formula & space group & method & result \\
\hline
monoclinic Sn$_{3}$WO$_{6}$ & C2/c & DFT (r2SCAN) & electronic permittivity 5.32; lowest optical vibration at Γ 21 cm⁻¹; highest vibration at Γ, with the longitudinal shift 914 cm⁻¹; mean frequency of the polar vibrations 56 cm⁻¹ \\
tetragonal CuInSiS$_{4}$ & I$\bar{4}$ & DFT (r2SCAN) & electronic permittivity 6.22; ionic permittivity 2.79; refractive index 2.49; birefringence 0.027; reflectance below the gap 0.183; electronic polarisability 23.1 Å³ per formula unit \\
monoclinic Ni$_{5}$O$_{8}$ & C2/m & hybrid DFT (HSE06) & electronic permittivity 8.49; refractive index 2.91; birefringence 0.569; reflectance below the gap 0.239; electronic polarisability 21.0 Å³ per formula unit \\
Tl4V2O7 & P-3m1 & hybrid DFT (HSE06) & electronic permittivity 4.77; refractive index 2.18; birefringence 0.150; reflectance below the gap 0.138; electronic polarisability 31.6 Å³ per formula unit \\
rhombohedral SnGeO$_{3}$ & R$\bar{3}$ & r2SCAN and r2SCAN+rVV10 & electronic permittivity 4.43; ionic permittivity 5.38; refractive index 2.10; birefringence 0.061; reflectance below the gap 0.127; electronic polarisability 9.30 Å³ per formula unit \\
LiMgTiNbO6 & R3 & r2SCANh & electronic permittivity 4.11; lowest optical vibration at Γ 194 cm⁻¹; highest vibration at Γ, with the longitudinal shift 841 cm⁻¹ \\
orthorhombic FeAsP & Pmn2$_{1}$ & hybrid DFT (HSE06) & electronic permittivity 15.9; refractive index 3.99; birefringence 0.092; reflectance below the gap 0.359; electronic polarisability 8.21 Å³ per formula unit \\
monoclinic CaSn(PO$_{4}$)$_{2}$ & C2/c & hybrid DFT (HSE06) & electronic permittivity 2.75; refractive index 1.66; birefringence 0.018; reflectance below the gap 0.061; electronic polarisability 13.2 Å³ per formula unit \\